Simulation summary

Compound, Space group, Functional, Result
NbTiZr₂, "Fm3̄m, #225", DFT (r2SCAN), convex hull distance ΔE_hull 78 meV per atom; E_coh 5.55 eV/atom; DOS at the Fermi level 1.04 per eV per atom; unrenormalised electronic heat capacity coefficient 9.76 mJ/(mol K²); calculated density 6.43 g/cm³
ZnCu₂CaSi, "Imm2, #44", DFT (r2SCAN), convex hull distance ΔE_hull 71 meV per atom; E_coh 3.46 eV/atom; DOS at the Fermi level 0.37 per eV per atom; unrenormalised electronic heat capacity coefficient 4.40 mJ/(mol K²); calculated density 5.16 g/cm³
Mn4ZnGaC2, P-6m2, DFT (r2SCAN), convex hull distance ΔE_hull 15 meV per atom; E_coh 4.19 eV/atom; DOS at the Fermi level 0.28 per eV per atom; unrenormalised electronic heat capacity coefficient 5.20 mJ/(mol K²); calculated density 6.89 g/cm³
BiSn₅La₈, "I4̄, #82", DFT (r2SCAN), convex hull distance ΔE_hull 2 meV per atom; E_coh 4.54 eV/atom; DOS at the Fermi level 0.87 per eV per atom; unrenormalised electronic heat capacity coefficient 28.8 mJ/(mol K²); calculated density 6.65 g/cm³; formation energy with SOC -0.965 eV/atom